Simulation summary

largely disordered Al₃Ti/HfO₂ interface, with 4.5 interfacial O atoms per nm²
functional: r²SCAN with HSE06 band edges
remark: a learned potential made the glass; doubtful
Schottky barrier to the valence band: 4.395 eV

HfNbSi₂P₂ [P4mm]
functional: DFT (r2SCAN)
hafnium 5d occupation number per atom: 3.2
occupied Hf 5d band centre relative to E_F: -3.10 eV
niobium 4d occupation number per atom: 4.3
occupied Nb 4d band centre relative to E_F: -3.10 eV
silicon 3p occupation number per atom: 2.8
phosphorus 3p occupation number per atom: 3.5

In4AlPAs4 [Imm2], at 1.5 GPa
functional: GW (G0W0@PBE)
calculated minimum direct band gap: 0.941 eV

CrPd₅P [P4/mmm]
functional: HISS
average DOS within approximately ±0.4 eV of the Fermi level: 0.231 states/eV per atom
spin polarization near the Fermi level: 30.12 %
largest atomic spin magnetic moment: 3.636 μ_B

Ti₅IrZn₂ [I4/mmm]
functional: DFT (r2SCAN)
unscreened plasma frequency: 1.80 eV
RMS Fermi velocity: 1.75 ×10⁵ m/s
ρ_0 × λ: 29.3 ×10⁻¹⁶ Ω m²
minimum plasma energy ħω_p: 1.53 eV
largest principal plasma frequency: 1.91 eV
electrical resistivity times electron mean free path (ρ·λ) for transport along the best axis: 26.6 ×10⁻¹⁶ Ω m²

Rb2CoPt2Se4 [C2/m]
functional: r²SCAN+rVV10
energy above the convex hull: 48 meV per atom
cohesive energy E_c: 4.02 eV/atom
theoretical density: 6.59 g/cm3
spin-orbit-corrected formation energy per atom: -0.703 eV/atom

RhCu2Al7 [P4/mnc]
functional: DFT (r2SCAN)
principal EFG component V_zz at the Rh site: 0.92 ×10²¹ V/m²
Rh quadrupolar asymmetry parameter η_Q: 0.00
principal EFG component V_zz at the Cu site: -1.48 ×10²¹ V/m²
Cu quadrupolar asymmetry parameter η_Q: 0.09
modulus of the copper nuclear quadrupole coupling e²Qq/h: 7.86 MHz
highest-frequency Cu NQR line: 3.94 MHz

Ba₃SrZn₂W₂O₁₂ [R3m], K substituting for Ba, site 3a at 0 0 0.25, in the growth that favours it most
functional: r²SCAN with HSE06 band edges
formation energy (charge +1, Fermi level at VBM): 1.22 eV
formation energy (charge 0, Fermi level at VBM): 1.70 eV
formation energy (charge -1, Fermi level at VBM): 2.45 eV

double perovskite Sr₂LaBiO₆, conduction-band electrons
functional: HSE06 + spin-orbit coupling
maximum PF/τ at 300 K: 7.1 ×10¹⁰ W/(m K² s)
maximum PF/τ at 600 K: 22 ×10¹⁰ W/(m K² s)
maximum PF/τ at 900 K: 38 ×10¹⁰ W/(m K² s)

LaMn3Rh4O12 [R-3]
functional: hybrid DFT (HSE06)
net magnetic moment μ: 0.00 μ_B/atom

Li₂Co(CO₃)₂·4H₂O [C2/c]
functional: r²SCAN+U+rVV10
modulus of the cobalt nuclear quadrupole coupling e²Qq/h: 71.5 MHz
highest-frequency Co NQR line: 14.9 MHz
principal EFG component V_zz at the C site: 2.85 ×10²¹ V/m²
C quadrupolar asymmetry parameter η_Q: 0.22

Mg₂TeSe [Cm], Li substituting for Mg, site 2a at 0.75 0 0.21
functional: r²SCAN+rVV10 with HSE06 band edges
remark: further charges may be stable
trap level E_t − E_v (0/-): 0.79 eV
trap depth E_c − E_t (0/-): 2.22 eV

Na₁₃Pb₂ [P1̄], (023)-oriented surface
functional: DFT (r2SCAN)
work function: 3.00 eV

β-Gd₂B₄O₉, (100)-oriented surface, terminated by half a layer of B over O
functional: DFT (r2SCAN)
calculated surface band gap: 3.97 eV

HfTi₃O₈ [Ia3̄]
functional: hybrid DFT (HSE06)
E_f: -3.09 eV/atom

a-GeSe₉
functional: r²SCAN+rVV10
remark: a learned potential made the glass
ion-clamped dielectric constant: 6.83
static dielectric constant κ: 8.64

V10Ge6C [P-31m]
functional: DFT (r2SCAN)
remark: metallic, and in good metals electrons carry most of the heat
bulk modulus divided by modulus of rigidity: 1.42
speed of sound (longitudinal): 6.81 km s⁻¹
transverse speed of sound: 4.10 km s⁻¹
average sound velocity: 4.54 km s⁻¹
Debye temperature (Θ_D): 573 K
minimum lattice thermal conductivity: 1.5 W/mK

Li₂CaZn₄ [I4/mmm]
functional: DFT (r2SCAN)
theoretical density: 4.38 g/cm3
formation energy ΔE_cp relative to the most competing phases: 26 meV per atom
cohesive energy E_c: 1.82 eV/atom
total density of states (TDOS) at E_F: 0.33 per eV per atom

quadruple perovskite ErCu₃Fe₄O₁₂
functional: r²SCAN+U
total magnetic moment without the 4f contribution: 0.00 μB per formula unit

YZn₂In₂ [I4/mmm]
functional: DFT (r2SCAN)
CIELAB lightness L*: 81
colour parameter a*: 0.00
b* value: -1
CIELAB chroma C*: 1

SrInPuCl₆ [P3̄1c]
functional: hybrid DFT (HSE06)
calculated E_g (direct): 3.28 eV

Ti5Sn3 [P63/mcm], (0001) surface, ending in Ti3Sn3 over 2 Ti
functional: DFT (r2SCAN)
work function: 4.44 eV

BiCo₂BP₂O₁₀ [P2₁/m], at 300 K
functional: r²SCAN+U
frequency at 50% cumulative lattice thermal conductivity: 51 cm-1
frequency at 90% cumulative lattice thermal conductivity: 182 cm-1

K2LiCdF6 [Fm-3m]
functional: DFT (r2SCAN)
net magnetic moment μ: 0.10 μ_B/atom

SrLaRu₂Si₂ [P4mm], neutral Si vacancy (site 2 of 2), 24-atom cell
functional: hybrid DFT (HSE06)
average DOS within approximately ±0.4 eV of the Fermi level: 0.406 states/eV per atom

La4Cu6MnS10 [P-1], (1-13) surface, ending in half a plane of S over half a plane of S and La, from the bulk band edges
functional: hybrid DFT (HSE06)
surface EA: 3.12 eV

B4 zinc monoxide, S–Li defect pair (S_O–Li_Zn)
functional: hybrid DFT (HSE06)
remark: Li_Zn–S_O(+5) can rearrange into a lower defect; Li_Zn–S_O(+5) may not be converged
defect magnetic moment μ in the q = +5 state: 0 μ_B

MgCd₃SSe₃ [R3m], +2% biaxial strain in the (0001) plane, other dimensions held
functional: PET-OMat-S (machine-learned potential)
strain energy: 7.313 meV per atom
average in-plane normal stress (+ tensile, − compressive): 1.986 GPa

Rb₃Ce₂SnS₆ [C2/m], recoil-free γ-ray resonance absorption by tin-119
functional: r²SCAN+rVV10
Sn isomer shift δ (vs. CaSnO₃ or SnO₂): 3.96 mm/s
quadrupole splitting ΔE_Q of Sn: 0.04 mm/s
principal EFG component V_zz at the Sn site: -0.45 ×10²¹ V/m²
Sn quadrupolar asymmetry parameter η_Q: 0.32

Ba₂HfTiO₆ [P4mm], Hf vacancy
functional: r²SCAN with HSE06 band edges
remark: further charges may be stable
trap level E_t − E_v (2+/+): 0.39 eV
trap depth E_c − E_t (2+/+): 3.67 eV
trap level E_t − E_v (+/0): 0.99 eV
trap depth E_c − E_t (+/0): 3.07 eV
trap level E_t − E_v (0/4-): 1.12 eV
trap depth E_c − E_t (0/4-): 2.93 eV

Ba₂CrO₄ [P2₁/c], (001)-oriented surface, terminated by Ba over O, pattern: 2 of 2 that end so, from the bulk band edges
functional: hybrid DFT (HSE06)
surface EA: 0.02 eV

RbNa₂P [Pmmn]
functional: PBEsol+D3(BJ)
softest optical mode frequency at q = 0 (negative if unstable): 45.22 cm-1